{"compound": "Au2BrI", "system": "sheet", "method": "r²SCAN", "z_max − z_min of the atomic positions [angstrom]": 4.298, "cell parameter a [angstrom]": 4.310, "Au-site bond length averaged over the 7 nearest neighbours [angstrom]": 2.844}